Computed values

Task: estimate the PBE result for AlIn$_2$ScO$_6$ (R3, No. 146).
Answer: cell volume V (hexagonal axes, 30 atoms) 350.8 Å³ and volume per atom 11.69 Å³